r2SCAN+U run on CsPu(SO4)2 (R-3) finished: occupation n_3p per S atom = 1.2, centroid of the occupied S 3p PDOS (E_VBM = 0) = -7.92 eV, occupation n_2p per O atom = 4.8, centroid of the occupied O 2p PDOS (E_VBM = 0) = -4.59 eV